PBEsol predicts that CrCS (space group Pmn2_1, no. 31) has a unit cell volume of 64.41 Å³ and a number of formula units Z of 2.

PET-OMAD-S (machine-learned potential) gives NaCuSe (space group P6_3/mmc, no. 194) a unit cell volume (Z = 2) of 118.6 Å³ and a volume per atom of 19.77 Å³.

r2SCAN gives praseodymium hexaboride (space group Pm-3m, no. 221) a unit cell volume of 70.98 Å³, a number of formula units Z of 1 and a volume per atom of 10.14 Å³.

PBE gives Sr2TiSnO6 (space group P4/mmm, no. 123) a unit cell volume of 131.0 Å³, a number of formula units Z of 1 and a volume per atom of 13.10 Å³.

rev-vdW-DF2 predicts that ZrTaSTe3 (space group P3m1, no. 156) has a unit cell volume of 158.5 Å³ and a number of formula units Z of 1.

r2SCAN gives LiSc2O3 (space group C2/m, no. 12) a unit cell volume (Z = 4) of 247.0 Å³.

PBE predicts that YSn3Sb4 (space group Pm-3m, no. 221) has a unit cell volume of 242.2 Å³, a number of formula units Z of 1 and a volume per atom of 30.28 Å³.

rev-vdW-DF2 predicts that body-centered cubic vanadium has a unit cell volume of 26.30 Å³ and a number of atoms in the cell of 2.

PBEsol gives Bi2GeO5 (space group Cmc2_1, no. 36) a unit cell volume (32 atoms) of 462.6 Å³ and a volume per atom of 14.46 Å³.

r2SCAN predicts that Mg4ZnTe5 (space group R3m, no. 160) has a unit cell volume (hexagonal axes) of 981.9 Å³ and a number of formula units Z of 3.

r2SCAN predicts that Li9In2N5 (space group P-1, no. 2) has a unit cell volume (Z = 2) of 327.4 Å³.

PBEsol+D3(BJ)+U gives stannite-type Cu2ZnGeTe4 a unit cell volume of 407.8 Å³ and a number of atoms in the cell of 16.

rev-vdW-DF2 predicts that SrIr3Ga2 (space group P6/mmm, no. 191) has a unit cell volume (6 atoms) of 107.5 Å³.

PBE+D3(BJ) predicts that MoOS (space group P4/nmm) has a unit cell volume (6 atoms) of 80.80 Å³.

PBEsol predicts that ordered In0.75Ga0.25As0.5Sb0.25P0.25 (space group C2, no. 5) has a unit cell volume (32 atoms) of 879.3 Å³.

r2SCAN+U gives Li4AlCr3O8 (space group P2/m, no. 10) a unit cell volume of 136.8 Å³, a number of formula units Z of 1 and a volume per atom of 8.550 Å³.